First-principles data

formula	space group	system	method	volume per atom [Å³/atom]
hexagonal ordered RbGaSi0.5Ge0.5	P-6m2	+1% biaxial strain in the (0001) plane	DFT (PBEsol)	29.4
monoclinic Ca2 O8 Ru3	C2/m	-	MACE-MPA-0 (machine-learned potential)	12.8
SrYNi	Cmcm	-	DFT (r2SCAN)	30.5
orthorhombic C1 S2 Sc3	Immm	-	DFT (r2SCAN)	16.1
TiPt4	P4/mmm	-	DFT (r2SCAN)	15.1
Hf2SSe2Te	P3m1	-0.75% uniaxial strain along [11-20]	BEEF-vdW	27.8
triclinic Fe1 Se3 V1	P1	-	r²SCAN+rVV10	21.5
Rb2CsTcO4	I-4	-	hybrid DFT (HSE06)	23.0
ZrTe2	P63mc	-	r²SCAN+rVV10	31.6
rhombohedral Al4 In1 N2 P3	R3m	+2% biaxial strain in the (10-10) plane	SevenNet-l3i5 (machine-learned potential)	17.8
CaLa2Ag4Al7	Immm	-	DFT (r2SCAN)	20.9
Ca2PdCu3Sn4	P-4m2	-	DFT (r2SCAN)	21.4
Zr2NiZn6	P-3m1	-	DFT (r2SCAN)	15.4
Ba3La4O9	R3	-	DFT (r2SCAN)	19.8
rhombohedral Sc6 Sn1 Te10	R-3m	-1.5% biaxial strain in the (0001) plane	rVV10	30.5
tetragonal ordered NbW0.5Mo0.5	P4/mmm	-	DFT (LDA)	16.0